monoclinic Au₃In₃S₃Te₂Se (Cm) by PET-OMat-S (machine-learned potential) -> unit-cell volume (Z = 2) 704.1 Å³, volume per atom 29.34 Å³
tetragonal Cr₃Mn₂Rh (P4/mmm) by DFT (r2SCAN) -> unit-cell volume (6 atoms) 82.02 Å³, volume per atom 13.67 Å³
trigonal Ti₃MoCu₂ (P3̄m1) by DFT (r2SCAN) -> unit-cell volume (6 atoms) 88.54 Å³
tetragonal FePt₄CuGa₂ (P4/mmm) by DFT (r2SCAN) -> unit-cell volume (8 atoms) 113.6 Å³
orthorhombic NbTaSi₄ (Amm2) by DFT (PBEsol) -> unit-cell volume (12 atoms) 177.0 Å³, volume per atom 14.75 Å³
cubic K₂Pb₂O₃ (I2₁3) by DFT (r2SCAN) -> unit-cell volume 603.4 Å³, number of atoms in the cell 28
monoclinic In₂SiGeO₇ (Cm) by DFT (r2SCAN) -> unit-cell volume 275.1 Å³, number of atoms in the cell 22, volume per atom 12.50 Å³
rhombohedral Cs₃C₈ (R3̄m) by r2SCAN+rVV10 -> unit-cell volume (hexagonal axes) 1954 Å³, number of formula units Z 6, volume per atom 29.60 Å³
trigonal In₂GaAlN₄ (P3m1) by GFN1-xTB (tight binding) -> unit-cell volume 119.9 Å³, number of atoms in the cell 8
cubic CeRh₃ (Pm3̄m) by LAK -> unit-cell volume 69.56 Å³, number of atoms in the cell 4
monoclinic V₂W₂O₁₁ (C2/m) by DFT (r2SCAN) -> unit-cell volume 395.4 Å³, number of formula units Z 2
rhombohedral W₄IrNi (R3̄m) by DFT (PBEsol) -> unit-cell volume (hexagonal axes, 18 atoms) 300.1 Å³
D019 MoCo₃ by EAM (force field) -> unit-cell volume (8 atoms) 97.70 Å³
monoclinic LiCoFeO₃ (C2) by PET-OMat-S (machine-learned potential) -> unit-cell volume (24 atoms) 220.8 Å³
orthorhombic BeMg₃Se₂Te₂ (Pmm2) by DFT (PBEsol) -> unit-cell volume (Z = 1) 214.5 Å³, volume per atom 26.82 Å³
orthorhombic NbSbO₄ (Pnna) by DFT (r2SCAN) -> unit-cell volume (24 atoms) 331.7 Å³, volume per atom 13.82 Å³